We ran optB88-vdW on HfPtSSe3 in #156 (+4.5% (0001) biaxial strain) and found that its strain energy per atom is 42.13 meV atom⁻¹ and its mean biaxial stress (tension positive) is 6.181 GPa.